Simulation summary

According to r²SCAN+D4, BiSiTe3 [R-3, No. 148] has a conventional cell volume (hexagonal axes, Z = 6) of 1021 Å³.
According to r²SCAN, W2Nb2CN [P3m1, No. 156] has a unit cell volume (Z = 1) of 78.71 Å³.
At the r²SCAN level, PbBeF6 [P21/m, No. 11] shows a unit cell volume (16 atoms) of 217.6 Å³.
At the r²SCAN+D4 level, C6H2O2Cl2 [P21/c, No. 14] shows a unit cell volume of 313.2 Å³ and a number of formula units Z of 2.
According to r²SCAN, HfTiCu [P4/nmm] has a volume of the conventional unit cell of 101.0 Å³ and a number of formula units Z of 2.
According to HSE06+D3, Si2Te [P2/c, No. 13] has a cell volume V (6 atoms) of 142.9 Å³.
According to r²SCAN, PdCu4Ag [F-43m, No. 216] has a unit-cell volume (24 atoms) of 313.9 Å³.
According to r²SCAN+rVV10, AcIrGe [P4/nmm, No. 129] has a cell volume (Z = 2) of 144.5 Å³.
At the PBEsol level, La2PdIn2 [C2/m, No. 12] shows a volume of the conventional unit cell of 556.5 Å³ and a number of formula units Z of 4.
According to AM05, CsZnGaF6 [P312, No. 149] has a cell volume (Z = 1) of 161.1 Å³.
According to PBE+U, LiCuCl2 [P3m1, No. 156] has a cell volume V (Z = 1) of 82.41 Å³ and a volume per atom of 20.60 Å³.
At the r²SCAN level, Ga5P2AsSb2 [I-4m2] shows a cell volume (20 atoms) of 479.3 Å³ and a volume per atom of 23.97 Å³.